Calculated properties

Bi2MgSe4 [R-3m, no. 166] by r2SCAN+rVV10 -> vibrational entropy (50 K) 47.6 J/(mol K), vibrational entropy (100 K) 122.5 J/(mol K), vibrational entropy (200 K) 226.8 J/(mol K), vibrational entropy (298 K) 293.3 J/(mol K), vibrational entropy (600 K) 413.0 J/(mol K), vibrational entropy (1000 K) 501.9 J/(mol K)
BaCu2SiSe3S [P1] by r2SCAN+rVV10 -> vibrational entropy (50 K) 56.8 J/(mol K), vibrational entropy (100 K) 129.6 J/(mol K), vibrational entropy (200 K) 235.2 J/(mol K), vibrational entropy (298 K) 307.2 J/(mol K), vibrational entropy (600 K) 440.8 J/(mol K), vibrational entropy (1000 K) 540.8 J/(mol K)
ordered Mg0.5Cd0.5Se [P3m1, no. 156] by r2SCAN+rVV10 -> vibrational entropy (50 K) 13.2 J/(mol K), vibrational entropy (100 K) 30.6 J/(mol K), vibrational entropy (200 K) 57.6 J/(mol K), vibrational entropy (298 K) 75.8 J/(mol K), vibrational entropy (600 K) 109.6 J/(mol K), vibrational entropy (1000 K) 134.8 J/(mol K)
AgTiF6 [P-1, no. 2] by r²SCAN -> vibrational entropy (50 K) 24.0 J/(mol K), vibrational entropy (100 K) 69.6 J/(mol K), vibrational entropy (200 K) 150.4 J/(mol K), vibrational entropy (298 K) 212.8 J/(mol K), vibrational entropy (600 K) 338.4 J/(mol K), vibrational entropy (1000 K) 437.6 J/(mol K)
Er2O2S [P-3m1, no. 164] by r²SCAN -> vibrational entropy (50 K) 9.0 J/(mol K), vibrational entropy (100 K) 33.0 J/(mol K), vibrational entropy (200 K) 81.5 J/(mol K), vibrational entropy (298 K) 120.5 J/(mol K), vibrational entropy (600 K) 199.5 J/(mol K), vibrational entropy (1000 K) 261.0 J/(mol K)
Ba2ZrVO6 [I4/mmm, no. 139] by r2SCAN+U -> vibrational entropy (50 K) 14 J/(mol K), vibrational entropy (100 K) 58 J/(mol K), vibrational entropy (200 K) 150 J/(mol K), vibrational entropy (298 K) 225 J/(mol K), vibrational entropy (600 K) 381 J/(mol K), vibrational entropy (1000 K) 504 J/(mol K)
TiMoTe3F [P3m1, no. 156] by r2SCAN+rVV10 -> vibrational entropy (50 K) 24.6 J/(mol K), vibrational entropy (100 K) 74.4 J/(mol K), vibrational entropy (200 K) 154.2 J/(mol K), vibrational entropy (298 K) 208.8 J/(mol K), vibrational entropy (600 K) 310.2 J/(mol K), vibrational entropy (1000 K) 385.8 J/(mol K)
ThCr2Si2-type ScCo2Si2 by r²SCAN -> vibrational entropy (50 K) 3.5 J/(mol K), vibrational entropy (100 K) 22.0 J/(mol K), vibrational entropy (200 K) 68.5 J/(mol K), vibrational entropy (298 K) 107.5 J/(mol K), vibrational entropy (600 K) 187.0 J/(mol K), vibrational entropy (1000 K) 249.0 J/(mol K)